Computed values

crystal & symmetry & method & result \\
\hline
MgZn2CrN4 & Pmn21 & r2SCAN shifted to the HSE06 gap & index of refraction along a at a wavelength of 589 nm 2.96; index of refraction along b at a wavelength of 589 nm 3.15; n (E ∥ c, λ = 589 nm) 3.16 \\
ScRbPo₂ & R3̄m & r2SCAN shifted to the HSE06 gap with spin–orbit coupling & ordinary refractive index at 589 nm 3.31; n (E ∥ c, λ = 589 nm) 3.08 \\
Sr4AlNbO8 & P21/c & r2SCAN shifted to the HSE06 gap & index of refraction for 589 nm light polarized perpendicular to the bc-plane 1.90; index of refraction along b at a wavelength of 589 nm 1.93; n (E ∥ c, λ = 589 nm) 1.93 \\
KTlWS4 & P21/m & r2SCAN+rVV10 shifted to the HSE06 gap & index of refraction at 589 nm approximately perpendicular to the bc-plane 2.57; principal refractive index at 589 nm (axis inclined 5° to c) 2.63; index of refraction along b at a wavelength of 589 nm 2.64 \\
UTl₂Te₂Br₂ & P1̄ & r2SCAN+rVV10 shifted to the HSE06 gap & n (λ = 589 nm, E at 25° to b) 2.70; principal refractive index at 589 nm (axis inclined 51° to c) 3.16; index of refraction at 589 nm along a principal axis tilted 34° from a 3.57 \\
BaAs2S4 & P1 & r2SCAN+rVV10 shifted to the HSE06 gap & principal refractive index at 589 nm (axis inclined 46° to c) 2.42; index of refraction at 589 nm approximately perpendicular to the bc-plane 2.71; n (λ = 589 nm, E at 34° to b) 2.79 \\
Na5SrCl7 & Cmcm & r2SCAN shifted to the HSE06 gap & index of refraction along a at a wavelength of 589 nm 1.65; index of refraction along b at a wavelength of 589 nm 1.64; n (E ∥ c, λ = 589 nm) 1.63 \\
Rb2NaZn2H5C4O14 & P21/c & r2SCAN+rVV10 shifted to the HSE06 gap & index of refraction along b at a wavelength of 589 nm 1.53; n (λ = 589 nm, E nearly ⊥ ab) 1.64; index of refraction at 589 nm along a principal axis tilted 5° from a 1.65 \\